{"compound": "In8Ga7Al16RhO48", "space_group": "P2", "method": "DFT-HSE06", "theoretical band gap with spin-orbit coupling [eV]": 3.03, "density [g/cm³]": 4.86, "energy above competing phases [meV/atom]": 115}
{"compound": "LaHg2Cd", "space_group": "Fm-3m", "method": "DFT-r2SCAN", "theoretical band gap with spin-orbit coupling [eV]": 0.00}
{"compound": "Ba3SrLa2Te6", "space_group": "C2/m", "method": "DFT-HSE06", "theoretical band gap with spin-orbit coupling [eV]": 0.00}
{"compound": "SrCa2Ag2Sn2", "space_group": "R-3m", "method": "DFT-HSE06", "theoretical band gap with spin-orbit coupling [eV]": 0.00}
{"compound": "LiTaTe3O12", "space_group": "P1", "method": "DFT-HSE06", "theoretical band gap with spin-orbit coupling [eV]": 3.50}
{"compound": "BaPdPtGa2", "space_group": "I-4m2", "method": "DFT-r2SCAN", "theoretical band gap with spin-orbit coupling [eV]": 0.00}
{"compound": "LaTa2N4", "space_group": "Cmcm", "method": "DFT-HSE06", "theoretical band gap with spin-orbit coupling [eV]": 0.00}
{"compound": "Nd4BI3Cl2", "space_group": "C2/m", "method": "r2SCAN+rVV10", "remark": "4f levels left out", "theoretical band gap with spin-orbit coupling [eV]": 0.00}
{"compound": "SrPt5Si2", "space_group": "Immm", "method": "DFT-r2SCAN", "theoretical band gap with spin-orbit coupling [eV]": 0.00}
{"compound": "ZnPbP14", "space_group": "Pnma", "method": "DFT-HSE06", "theoretical band gap with spin-orbit coupling [eV]": 1.92}
{"compound": "WCrB", "space_group": "Pnma", "method": "DFT-r2SCAN", "theoretical band gap with spin-orbit coupling [eV]": 0.00}
{"compound": "NbSn", "space_group": "Cmcm", "method": "DFT-r2SCAN", "theoretical band gap with spin-orbit coupling [eV]": 0.00}